Calculated properties

rhombohedral Ti₃Mg₂ [R-3m] by EAM (force field) => volume of the unit cell (hexagonal axes, 15 atoms) 290.8 Å³
rhombohedral GeBi₂SeTe₃ [R3m] by rev-vdW-DF2 => volume of the unit cell (hexagonal axes) 654.8 Å³, number of formula units Z 3
monoclinic Hf₃ZrPd₄Ge₄ [Pm] by PBE0 => volume of the unit cell 202.1 Å³, number of formula units Z 1
Ba2NbO4 [I4/mmm] by r2SCAN => volume of the unit cell 225.5 Å³, number of atoms in the cell 14
monoclinic TiNbO₄ [P2₁] by SevenNet-0 (machine-learned potential) => volume of the unit cell 145.0 Å³, number of formula units Z 2, volume per atom 12.08 Å³
TaV2Al [P4/mmm] by r2SCAN => volume of the unit cell (4 atoms) 61.88 Å³
tetragonal BaTiO3 [P4mm] by SevenNet-l3i5 (machine-learned potential) => volume of the unit cell (Z = 1) 67.29 Å³
Mg2Zn3O5 [I-4m2] by MACE-MPA-0 (machine-learned potential) => volume of the unit cell 246.9 Å³, number of atoms in the cell 20, volume per atom 12.35 Å³
orthorhombic Lu₂ZrO₅ [Cmcm] by HSE06 => volume of the unit cell (Z = 4) 479.6 Å³
monoclinic Li₅NbO₄ [P2/c] by r2SCAN => volume of the unit cell (20 atoms) 174.0 Å³
hexagonal DyCo₆Ge₆ [P6/mmm] by r2SCAN => volume of the unit cell 173.0 Å³, number of atoms in the cell 13
cubic Sr₃Cd [Fm-3m] by PET-OMAD-S (machine-learned potential) => volume of the unit cell (Z = 4) 618.9 Å³